Simulation summary

Na2SbOF5 (Pca2_1, orthorhombic); r²SCAN+rVV10; volume of the conventional unit cell: 490.0 Å³; number of atoms in the cell: 36
SnCSi2S8 (P3m1); SevenNet-l3i5 (machine-learned potential); volume of the conventional unit cell: 548.6 Å³; number of atoms in the cell: 12
Cr3Ir2Au2 (P4/mmm, tetragonal); r2SCAN meta-GGA; volume of the conventional unit cell: 207.9 Å³; number of atoms in the cell: 14
Ta2WGe6 (C222, orthorhombic); DFT (PBE); volume of the conventional unit cell (Z = 2): 290.0 Å³; volume per atom: 16.11 Å³
MnRhCoSi (F-43m); MACE-MPA-0 (machine-learned potential); volume of the conventional unit cell (16 atoms): 198.3 Å³
WSi2 (P6/mmm, hexagonal); DFT (PBEsol); volume of the conventional unit cell: 41.42 Å³; number of atoms in the cell: 3
Cd3STe2 (P3m1, trigonal); DFT (PBEsol); volume of the conventional unit cell (Z = 1): 185.5 Å³
Ba2SrLaO4 (C2/m); SOGGA; volume of the conventional unit cell (Z = 2): 292.1 Å³; volume per atom: 18.26 Å³
Au4AlO2 (R-3m, rhombohedral); r2SCAN meta-GGA; volume of the conventional unit cell (hexagonal axes, Z = 3): 290.6 Å³; volume per atom: 13.84 Å³
HfNb3B4 (Pmm2, orthorhombic); r2SCAN meta-GGA; volume of the conventional unit cell (8 atoms): 94.08 Å³
BaSr2Zn (I4/mmm); PET-MAD-S 1.6 (machine-learned potential); volume of the conventional unit cell: 701.1 Å³; number of atoms in the cell: 16
MgHg6S7 (R3m, rhombohedral); r2SCAN meta-GGA; volume of the conventional unit cell (hexagonal axes): 1077 Å³; number of atoms in the cell: 42
Mo3Se4 (P6_3/m, hexagonal); r2SCAN meta-GGA; volume of the conventional unit cell (Z = 2): 291.9 Å³
Al6P2AsSb3 (P3m1, trigonal); r²SCAN+rVV10; volume of the conventional unit cell (Z = 1): 300.1 Å³
Bi2Ga2Al2O9 (Pbam); r2SCAN meta-GGA; volume of the conventional unit cell: 371.7 Å³; number of atoms in the cell: 30
BaLaYSnOS (Cmcm, orthorhombic); r²SCAN+rVV10; volume of the conventional unit cell (Z = 4): 607.7 Å³; volume per atom: 25.32 Å³